{"formula": "orthorhombic BaIn", "sg": "Cmcm", "xc": "r²SCAN", "ρ_a(300 K) [μΩ cm]": 80, "electrical resistivity along the b axis at 300 K [μΩ cm]": 69, "ρ_c(300 K) [μΩ cm]": 56}